DFT results

r2SCAN meta-GGA gives Ba3F8 (Cm) an average Bader volume per Ba atom of 24.0 Å³ and an average Bader volume per F atom of 15.2 Å³.